First-principles data

With r²SCAN with HSE06 band edges, we obtain for a substitutional carbon impurity at the phosphorus site in zuktamrurite (iron diphosphide) (Δμ at the growth limit of lowest defect ΔH_f) (remark: further charges may be stable) a formation energy at the VBM for charge state +2 of 1.79 eV, a formation energy at the VBM for charge state +1 of 2.56 eV, a formation energy at the VBM for charge state 0 of 3.33 eV and a formation energy at the VBM for charge state -1 of 4.29 eV.
Calculations on a substitutional carbon impurity at the oxygen site in TmRbO2 [R-3m, rhombohedral] (Δμ at the growth limit of lowest defect ΔH_f) with r²SCAN with HSE06 band edges (remark: further charges may be stable) yield a formation energy at the VBM for charge state +4 of -3.60 eV, a formation energy at the VBM for charge state +1 of 2.93 eV, a formation energy at the VBM for charge state 0 of 5.01 eV, a formation energy at the VBM for charge state -1 of 8.51 eV and a formation energy at the VBM for charge state -2 of 12.74 eV.
With r²SCAN with HSE06 band edges, we obtain for Al on Ti's site in Ti3Sn7O20 [Cmmm] (site 2a at 0 0 0, in the growth that favours it most) (remark: further charges may be stable) a formation energy at the VBM for charge state -1 of 2.28 eV.
With r²SCAN with HSE06 band edges, we obtain for a vacant tin site in inverse spinel dizinc stannate [P4122, tetragonal] (Δμ at the growth limit of lowest defect ΔH_f) (remark: further charges may be stable) a formation energy at the VBM for charge state -3 of 12.59 eV and a formation energy at the VBM for charge state -4 of 15.55 eV.
Calculations on a sulfur-on-aluminum antisite defect in chalcopyrite copper aluminium disulphide [I-42d, tetragonal] (Δμ at the growth limit of lowest defect ΔH_f) with r²SCAN with HSE06 band edges yield a formation energy at the VBM for charge state -3 of 7.86 eV.
With r²SCAN with HSE06 band edges, we obtain for a substitutional chlorine impurity at the oxygen site in BaNaP3O9 [P212121, orthorhombic] (Wyckoff 4a (0.01, 0.06, 0.93), at the chemical potential limit that most favors the defect) a formation energy at the VBM for charge state +1 of -1.98 eV, a formation energy at the VBM for charge state 0 of 2.83 eV and a formation energy at the VBM for charge state -1 of 7.17 eV.
With r²SCAN+rVV10 with HSE06 band edges, we obtain for a substitutional lithium impurity at the calcium site in Bi2CaBa2 [Cmc21, orthorhombic] (Δμ at the growth limit of lowest defect ΔH_f) a formation energy at the VBM for charge state 0 of 1.24 eV and a formation energy at the VBM for charge state -1 of 1.29 eV.
Calculations on hydrogen in an interstitial position in Mg5BaAs4 [P-3m1, trigonal] (Δμ at the growth limit of lowest defect ΔH_f) with r²SCAN with HSE06 band edges yield a formation energy at the VBM for charge state +1 of 0.87 eV and a formation energy at the VBM for charge state -1 of 1.97 eV.
Calculations on Mn on Sc's site in YSc3O6 [Ia-3] (in the growth that favours it most) with r²SCAN with HSE06 band edges (remark: further charges may be stable) yield a formation energy at the VBM for charge state +2 of -2.00 eV and a formation energy at the VBM for charge state -1 of 3.62 eV.
With r²SCAN+rVV10 with HSE06 band edges, we obtain for a substitutional dysprosium impurity at the hafnium site in 1T-hafnium(IV) sulfide [P-3m1, trigonal] (Δμ at the growth limit of lowest defect ΔH_f) a formation energy at the VBM for charge state 0 of 1.81 eV and a formation energy at the VBM for charge state -1 of 1.84 eV.
With r²SCAN with HSE06 band edges, we obtain for interstitial P in CdSiP2 [I-42d] (in the growth that favours it most) a formation energy at the VBM for charge state +3 of 2.04 eV, a formation energy at the VBM for charge state +2 of 1.77 eV, a formation energy at the VBM for charge state +1 of 2.04 eV, a formation energy at the VBM for charge state 0 of 2.89 eV and a formation energy at the VBM for charge state -1 of 4.33 eV.
Calculations on a vacant oxygen site in VK3O3S [P21/m, monoclinic] (4f site at (0.05, 0.52, 0.24), at the chemical potential limit giving the lowest defect formation energy) with r²SCAN with HSE06 band edges yield a formation energy at the VBM for charge state +2 of -0.72 eV, a formation energy at the VBM for charge state +1 of -1.17 eV and a formation energy at the VBM for charge state 0 of 1.14 eV.
With r²SCAN with HSE06 band edges, we obtain for a substitutional barium impurity at the potassium site in MgKP3O9 [P-6c2, hexagonal] (Δμ at the growth limit of lowest defect ΔH_f) a formation energy at the VBM for charge state +1 of -2.96 eV, a formation energy at the VBM for charge state 0 of 3.20 eV and a formation energy at the VBM for charge state -1 of 7.85 eV.
Calculations on a vacant tungsten site in WMg3N4 [Pmn21, orthorhombic] (Δμ at the growth limit of lowest defect ΔH_f) with r²SCAN with HSE06 band edges (remark: further charges may be stable) yield a formation energy at the VBM for charge state -2 of 14.59 eV, a formation energy at the VBM for charge state -3 of 19.20 eV, a formation energy at the VBM for charge state -4 of 23.29 eV, a formation energy at the VBM for charge state -5 of 27.79 eV and a formation energy at the VBM for charge state -6 of 33.13 eV.
With r²SCAN+rVV10 with HSE06 band edges, we obtain for a vacant sulfur site in tungsten sulfide selenide [P-3m1, trigonal] (Δμ at the growth limit of lowest defect ΔH_f) a formation energy at the VBM for charge state 0 of 2.22 eV and a formation energy at the VBM for charge state -1 of 3.39 eV.
Calculations on a vacant silicon site in AgLa3SiS7 [P63, hexagonal] (Δμ at the growth limit of lowest defect ΔH_f) with r²SCAN with HSE06 band edges (remark: further charges may be stable) yield a formation energy at the VBM for charge state +2 of -0.15 eV, a formation energy at the VBM for charge state +1 of 1.02 eV, a formation energy at the VBM for charge state 0 of 2.19 eV, a formation energy at the VBM for charge state -2 of 5.12 eV and a formation energy at the VBM for charge state -4 of 9.16 eV.
With r²SCAN with HSE06 band edges, we obtain for a vacant indium site in shandite SnInCo3S2 (Δμ at the growth limit of lowest defect ΔH_f) a formation energy at the VBM for charge state 0 of 3.60 eV, a formation energy at the VBM for charge state -1 of 3.61 eV, a formation energy at the VBM for charge state -2 of 3.63 eV and a formation energy at the VBM for charge state -3 of 3.67 eV.
Calculations on a vacant copper site in Sn3Zn3Cu6Se4S8 [Cm, monoclinic] (4b site (0.16, 0.25, 0.33), under growth conditions most favorable to the defect) with r²SCAN with HSE06 band edges yield a formation energy at the VBM for charge state 0 of 0.84 eV and a formation energy at the VBM for charge state -1 of 0.89 eV.
Calculations on a vacant nitrogen site in w-boron nitride [P63mc, hexagonal] (Δμ at the growth limit of lowest defect ΔH_f) with r²SCAN with HSE06 band edges (remark: further charges may be stable) yield a formation energy at the VBM for charge state +3 of 0.16 eV, a formation energy at the VBM for charge state +2 of 0.57 eV, a formation energy at the VBM for charge state +1 of 1.19 eV, a formation energy at the VBM for charge state 0 of 5.56 eV, a formation energy at the VBM for charge state -1 of 10.24 eV and a formation energy at the VBM for charge state -2 of 14.39 eV.
Calculations on a substitutional fluorine impurity at the selenium site in Cd4Te3Se [R3m, rhombohedral] (Δμ at the growth limit of lowest defect ΔH_f) with r²SCAN+rVV10 with HSE06 band edges yield a formation energy at the VBM for charge state +1 of 0.39 eV and a formation energy at the VBM for charge state -1 of 2.50 eV.
With r²SCAN with HSE06 band edges, we obtain for a substitutional phosphorus impurity at the sulfur site in sulvanite VCu3S4 [P-43m, cubic] (Δμ at the growth limit of lowest defect ΔH_f) a formation energy at the VBM for charge state 0 of 1.07 eV and a formation energy at the VBM for charge state -1 of 2.01 eV.
With r²SCAN with HSE06 band edges, we obtain for a vacant indium site in orthorhombic lanthanum indium oxide (Δμ at the growth limit of lowest defect ΔH_f) a formation energy at the VBM for charge state -3 of 8.69 eV.
Calculations on a substitutional promethium impurity at the tantalum site in tritantalum pentanitride [Cmcm, orthorhombic] (4c site (0, 0.2, 0.25), in equilibrium with the host's decomposition products) with r²SCAN with HSE06 band edges yield a formation energy at the VBM for charge state +2 of 2.14 eV, a formation energy at the VBM for charge state +1 of 2.96 eV and a formation energy at the VBM for charge state -2 of 5.79 eV.
Calculations on Zn on Li's site in Li2MgSi [P-43m] (site 1a at 0 0 0, in the growth that favours it most) with r²SCAN with HSE06 band edges yield a formation energy at the VBM for charge state +1 of 0.38 eV and a formation energy at the VBM for charge state 0 of 0.86 eV.
With r²SCAN with HSE06 band edges, we obtain for a substitutional antimony impurity at the tellurium site in Rb2In2Te6O16 [P-1, triclinic] (2i, frac. coords. 0.22 0.51 0.92, growth conditions minimizing the defect's E_form) a formation energy at the VBM for charge state +1 of 0.03 eV, a formation energy at the VBM for charge state 0 of 1.43 eV and a formation energy at the VBM for charge state -1 of 3.15 eV.
Calculations on an aluminum-on-gallium antisite defect in Al3GaAs4 [P-43m, cubic] (Δμ at the growth limit of lowest defect ΔH_f) with r²SCAN with HSE06 band edges yield a formation energy at the VBM for charge state 0 of -0.01 eV.
Calculations on interstitial O in CdPtGeO5 [C2/c] (in equilibrium with the phases into which the crystal would decompose) with r²SCAN with HSE06 band edges (remark: further charges may be stable) yield a formation energy at the VBM for charge state 0 of 2.54 eV and a formation energy at the VBM for charge state -2 of 3.24 eV.
With r²SCAN with HSE06 band edges, we obtain for a vacant sulfur site in chalcopyrite copper thiogallate (Δμ at the growth limit of lowest defect ΔH_f) a formation energy at the VBM for charge state 0 of 1.60 eV, a formation energy at the VBM for charge state -1 of 3.27 eV and a formation energy at the VBM for charge state -2 of 5.21 eV.
Calculations on a substitutional chromium impurity at the arsenic site in diarsenic triselenide [C2/m, monoclinic] (4i, frac. coords. 0.3 0 0.86, growth conditions minimizing the defect's E_form) with r²SCAN+rVV10 with HSE06 band edges yield a formation energy at the VBM for charge state +3 of 0.81 eV, a formation energy at the VBM for charge state +2 of 0.90 eV and a formation energy at the VBM for charge state 0 of -0.09 eV.
With r²SCAN with HSE06 band edges, we obtain for a substitutional titanium impurity at the tantalum site in silver tantalate [R-3c, rhombohedral] (in equilibrium with the competing phases the host would decompose into) (remark: further charges may be stable) a formation energy at the VBM for charge state -1 of 1.79 eV and a formation energy at the VBM for charge state -2 of 5.07 eV.
With r²SCAN+rVV10 with HSE06 band edges, we obtain for a vacant tellurium site in CdErCsTe3 [Cmcm, orthorhombic] (at (0, 0.38, 0.54), Wyckoff 8f, defect E_form minimized over allowed chemical potentials) (remark: further charges may be stable) a formation energy at the VBM for charge state +2 of 0.37 eV, a formation energy at the VBM for charge state +1 of 0.88 eV and a formation energy at the VBM for charge state 0 of 1.42 eV.
Calculations on a vacant tin site in SnZnAg2Te4 [I-4, tetragonal] (Δμ at the growth limit of lowest defect ΔH_f) with r²SCAN+rVV10 with HSE06 band edges (remark: further charges may be stable) yield a formation energy at the VBM for charge state -4 of 5.55 eV.